{"formula": "P63/mmc Nb2GaC (0001)/P42/mnm TaO2 (110)", "xc": "r2SCAN+rVV10", "work of separation [J/m²]": 3.05, "shortest distance across [Å]": 1.97, "contact potential [eV]": 0.553}
{"formula": "Au (001)/Na2O (110)", "xc": "r2SCAN+rVV10", "remark": "this method failed a lab check: a work of adhesion's change between two substrates", "work of separation [J/m²]": 1.15, "work of adhesion (at most twice the metal's surface energy) [J/m²]": 1.15, "contact angle [degrees]": 100}
{"formula": "Fm-3m Au (111)/Cmcm VB (111)", "xc": "r2SCAN+rVV10", "work of separation [J/m²]": 3.04, "shortest distance across [Å]": 2.14, "contact potential [eV]": 0.527}
{"formula": "P63mc PbI2 (0001) [4H polytype]/Pa-3 FeS2 (100)", "xc": "r2SCAN+rVV10", "work of separation [J/m²]": 0.289, "shortest distance across [Å]": 3.49, "interface dipole [eV]": -0.290}
{"formula": "F-43m InP (110)/Pnma NdScO3 (001)", "xc": "r2SCAN+rVV10", "work of separation [J/m²]": 1.33, "shortest distance across [Å]": 2.15, "interface dipole [eV]": 1.36}
{"formula": "P2/c GdTaO4(001) on Cm ScAl3N4(010) [wurtzite (11-20)]", "xc": "r2SCAN+rVV10", "work of separation [J/m²]": 2.83, "shortest distance across [Å]": 1.79, "interface dipole [eV]": 1.67}
{"formula": "C2/m TaTe2 (20-1)/Im-3m Nb (110)", "xc": "r2SCAN+rVV10", "work of separation [J/m²]": 1.81, "shortest distance across [Å]": 2.69, "contact potential [eV]": 0.21}
{"formula": "F-43m SiGe(110) on Fm-3m PbTe(110), fit 2", "xc": "r2SCAN+rVV10", "work of separation [J/m²]": 0.980, "shortest distance across [Å]": 2.52}
{"formula": "Fm-3m TaN (100)/P41212 TeO2 (101)", "xc": "r2SCAN+rVV10", "remark": "this method failed a lab check: work of separation", "work of separation [J/m²]": 1.96}
{"formula": "Pbcn MgTe2O5 (001)/Pn-3m Cu2O (110)", "xc": "r2SCAN+rVV10", "work of separation [J/m²]": 0.734, "shortest distance across [Å]": 1.85, "interface dipole [eV]": -1.19}
{"formula": "Fm-3m CdF2 (110)/Pca21 Bi2MoO6 (120)", "xc": "r2SCAN+rVV10", "work of separation [J/m²]": 0.833, "shortest distance across [Å]": 2.14, "interface dipole [eV]": -0.191}
{"formula": "Fm-3m ScSb (100)/I-42d CuBSe2 (101)", "xc": "r2SCAN+rVV10", "remark": "this method failed a lab check: work of separation", "work of separation [J/m²]": 0.84}
{"formula": "Fm-3m PtIn2 (111)/P4/nmm WO3 (001)", "xc": "r2SCAN+rVV10", "remark": "this method failed a lab check: work of separation", "work of separation [J/m²]": 0.68}
{"formula": "I41/amd TiO2(112) on I-4 Cu2ZnSnS4(001), fit 3", "xc": "r2SCAN+rVV10", "work of separation [J/m²]": 0.497, "shortest distance across [Å]": 1.99}
{"formula": "P4/nmm BaHfN2 (001)/F-43m GaAs (100)", "xc": "r2SCAN+rVV10", "work of separation [J/m²]": 1.29, "shortest distance across [Å]": 1.96, "interface dipole [eV]": -3.53}
{"formula": "P-3m1 La2O2S (01-11)/I4/mmm Th2N2Te (102)", "xc": "r2SCAN+rVV10", "work of separation [J/m²]": 0.831, "shortest distance across [Å]": 2.43, "interface dipole [eV]": -0.484}